DFT results

Q: What does DFT-r2SCAN give for Zr5GaBi3 (P63/mcm)?
A: The volume per atom is 22.3 Å³/atom.

Q: What does DFT-r2SCAN give for La2PdSn6 (Amm2)?
A: The stiffness coefficient c11 is 99.3 GPa, the stiffness coefficient c12 is 43.1 GPa, the stiffness coefficient c13 is 38.5 GPa, the stiffness coefficient c22 is 114 GPa, the stiffness coefficient c23 is 38.4 GPa and the stiffness coefficient c33 is 129 GPa.